DFT results

| Compound | Functional | Remark | Hole barrier height [eV] | lab value |
|---|---|---|---|---|
| a-Ga₂O₃/4H-SiC heterojunction | r²SCAN with hybrid band edges | a learned potential made the glass | 2.555 | the interface of SiC with Ga2O3 (amorphous): valence band offset = 2.8 eV (SiC's edge is the higher, amorphous Ga2O3 with 6H-SiC, by PVD, XPS Kraut method) |